## ordered Sb2Se1.5S1.5 [Pmc21], 121Sb Mössbauer spectroscopy
r2SCAN+rVV10 results
site-averaged isomer shift δ_IS (rel. to InSb): -6.13 mm/s